Cs4BeBiSb (R3m), temperature: 300; Boltzmann equation in r²SCAN+rVV10; average κ_lat (r2SCAN+vdW, 300 K): 0.47 W/m-K; 300 K lattice thermal conductivity (LTC) in the lowest-κ direction from r2SCAN Boltzmann transport calculations: 0.47 W/m-K; κph anisotropy ratio (max/min, 300 K, r2SCAN-BTE): 1.01; mean relative phonon linewidth at 300 K (BTE, r2SCAN): 4.36 %; r2SCAN BTE coherent share of κ_lat at 300 K: 14.52 %